Within rev-vdW-DF2, FeMnSe2 (space group P-4m2) is found to have an orbital part of the moment on the most strongly magnetic element of 0.024 μ_B.